Computed values

atacamite Cu<sub>2</sub>(OH)<sub>3</sub>Cl
functional: r2SCAN meta-GGA
formation energy: -0.92 eV/atom
experimental value: formation enthalpy -396.2 kcal/mol for Cu4Cl2(OH)6 (atacamite)

Gd1 In1 Pd1 [P-62m]
functional: r2SCAN meta-GGA
magnetization: 1.31 T
DOS spin polarization at E<sub>F</sub>: -11 %

RbNpPo2 [R-3m]
functional: r2SCAN+rVV10
separation of the two highest valence bands in the VBM spin channel: 0.03 eV

La3Os2O10 [C2/m], (110) surface, ending in half a plane of La over O and O, from the bulk band edges
functional: HSE06 hybrid DFT
E<sub>vac</sub> − E<sub>VBM</sub>: 4.32 eV

Cu2 Mg1 Mn1 S4 [I-42m]
functional: r2SCAN meta-GGA
magnetization: 0.23 T
DOS spin polarization at E<sub>F</sub>: 100 %

Cu1 Ge2 Ti1(100) surface [P4/nmm], Cu1 Ge2 Ti1 termination above Cu1 Ge2 Ti1
functional: r2SCAN meta-GGA
shift of the outer Ti atoms toward the vacuum, relative to the slab midplane: -0.22 Å
shift of the outer Cu atoms toward the vacuum, relative to the slab midplane: -0.10 Å
shift of the outer Ge atoms toward the vacuum, relative to the slab midplane: 0.13 Å

Se4 Te1 V1 [C2/m], substitutional Po on the Te site, 1 out of 6
functional: HSE03
net spin magnetisation per cell: 6.379 μ_B
highest spin magnetic moment among all atomic sites: 1.713 μ_B

I1 La1 Pt1 [P-3m1], biaxial ε<sub>∥</sub> = +2.25%, (0001) plane
functional: r2SCAN+D3(BJ)
cell volume per atom: 33.1 Å^3/atom

B-Ta<sub>2</sub>O<sub>5</sub>, substitutional In on the Ta site
functional: r2SCAN with HSE06 band edges
remark: further charges may be stable
unpaired electron count at charge 0: 0.00
unpaired electron count at charge -1: 1
unpaired electron count at charge -2: 0.00

ordered Ba<sub>0.5</sub>Sr<sub>0.5</sub>AgP [P-3m1]
functional: HSE06 with spin–orbit coupling
σ<sub>aa</sub>/τ at zero doping and T = 600 K: 0.015 ×10¹⁸ per Ω m s
σ<sub>aa</sub>/τ at zero doping and T = 900 K: 0.27 ×10¹⁸ per Ω m s
conductivity-to-relaxation-time ratio (undoped, c direction, 600 K): 0.0023 ×10¹⁸ per Ω m s
conductivity-to-relaxation-time ratio (undoped, c direction, 900 K): 0.039 ×10¹⁸ per Ω m s

Li1 Pa1 S4 Sc1 [Imma]
functional: r2SCAN meta-GGA
average Li Bader charge: 0.90 e
average Sc Bader charge: 1.88 e
average Pa Bader charge: 2.26 e
average S Bader charge: -1.26 e

Bi1 Se3 Y1 [R3m]
functional: r2SCAN+rVV10
conduction-band effective mass: 0.41 m0

Cu1 F6 Rh1 [P-31c]
functional: r2SCAN meta-GGA
magnetization: 0.26 T

CaBi2Se4 [R-3m]
functional: r2SCAN with spin–orbit coupling
remark: The undoped crystal's own electrons and holes change the coefficient by 10 μV/K or more up to 10¹⁸ per cm³ at 600 K and up to 10¹⁹ at 900 K, and the second set's often at heavier doping and lower temperature too. Those values, of which some even have their sign reversed, hang on the gap, and on giving electrons and holes the same relaxation time. r2SCAN usually makes a gap too narrow. HSE06 gives these bands a gap of 0.58 eV
σ<sub>aa</sub>/τ at zero doping and T = 300 K: 0.00045 ×10¹⁸ per Ω m s
σ<sub>aa</sub>/τ at zero doping and T = 600 K: 0.064 ×10¹⁸ per Ω m s
σ<sub>aa</sub>/τ at zero doping and T = 900 K: 0.41 ×10¹⁸ per Ω m s
conductivity-to-relaxation-time ratio (undoped, c direction, 300 K): 0.00012 ×10¹⁸ per Ω m s
conductivity-to-relaxation-time ratio (undoped, c direction, 600 K): 0.013 ×10¹⁸ per Ω m s
conductivity-to-relaxation-time ratio (undoped, c direction, 900 K): 0.064 ×10¹⁸ per Ω m s

Ag1 In2 P1 Se2 [I-4m2]
functional: PET-OMat-S (machine-learned potential)
remark: without LO-TO splitting
highest-frequency Γ mode without LO–TO splitting: 294 cm-1

PbGeS2O8 [R-3m]
functional: DFT (PBEsol)
cell volume per atom: 12.3 Å^3/atom